DFT results

compound & space group & method & remark & B/G & vl [km s⁻¹] & S-wave velocity VS [km s⁻¹] & average sound speed v_avg [km s⁻¹] & characteristic Debye temperature Θ [K] & minimum lattice thermal conductivity κ_min [W m⁻¹ K⁻¹] \\
\hline
PdTeO3 & P21/m & r2SCAN+rVV10 & - & 2.15 & 3.30 & 1.77 & 1.97 & 238 & 0.62 \\
Ba3ScAs3 & P21/c & r2SCAN+rVV10 & - & 2.63 & 3.39 & 1.70 & 1.91 & 174 & 0.35 \\
Se1 Ta1 Te1 & P2_1/m & r2SCAN+rVV10 & metallic, and in good metals electrons carry most of the heat & 1.48 & 2.76 & 1.65 & 1.82 & 185 & 0.39 \\
Ba2 In1 Mg1 & Cmcm & DFT-r2SCAN & metallic, and in good metals electrons carry most of the heat & 1.70 & 3.00 & 1.72 & 1.91 & 168 & 0.31 \\
Ga1 La1 Ni1 Rh1 & R3m & DFT-r2SCAN & metallic, and in good metals electrons carry most of the heat & 2.93 & 3.95 & 1.91 & 2.15 & 239 & 0.60 \\
S8 Sc5 Y3 & R-3m & DFT-r2SCAN & metallic, and in good metals electrons carry most of the heat & 1.94 & 6.51 & 3.60 & 4.01 & 448 & 1.1 \\
Pt4 Si4 Zr3 & Immm & DFT-r2SCAN & metallic, and in good metals electrons carry most of the heat & 2.03 & 5.51 & 3.00 & 3.35 & 394 & 1.0 \\
In1 Rb1 Te2 & I4/mcm & r2SCAN+rVV10 & - & 1.56 & 2.69 & 1.58 & 1.75 & 158 & 0.30 \\
As2 La6 Si1 Te3 & C2/m & r2SCAN+rVV10 & metallic, and in good metals electrons carry most of the heat & 1.77 & 4.29 & 2.44 & 2.71 & 254 & 0.51 \\
Fe1 Ti4 Zn1 & P4/mmm & DFT-r2SCAN & metallic, and in good metals electrons carry most of the heat & 2.06 & 6.30 & 3.42 & 3.82 & 460 & 1.2 \\
Zr12AgZn3 & P4/mmm & DFT-r2SCAN & metallic, and in good metals electrons carry most of the heat & 2.39 & 4.65 & 2.41 & 2.70 & 293 & 0.70 \\
Ga1 In1 Rh1 S4 & Imma & DFT-r2SCAN & metallic, and in good metals electrons carry most of the heat & 2.41 & 4.95 & 2.56 & 2.86 & 315 & 0.77 \\
Au2 La3 Mg3 Pd1 & P-62m & DFT-r2SCAN & metallic, and in good metals electrons carry most of the heat & 3.28 & 3.46 & 1.61 & 1.81 & 185 & 0.43 \\
potassium octafluororhenate(VI) & Pnma & DFT-r2SCAN & - & 2.04 & 3.20 & 1.74 & 1.94 & 238 & 0.63 \\
Co1 Mn1 P2 Sr1 & I-4m2 & DFT-r2SCAN & metallic, and in good metals electrons carry most of the heat & 1.46 & 5.04 & 3.01 & 3.33 & 381 & 0.91 \\
F10 H1 P1 Pb2 & P-1 & r2SCAN+rVV10 & - & 2.27 & 3.43 & 1.81 & 2.02 & 258 & 0.72 \\